First-principles data

## Ta76Mo19Ni5 glass (at.%)
DFT (r2SCAN) results
remark: a learned potential made the glass; some cells are partly ordered
density ρ: 14.9 g/cm³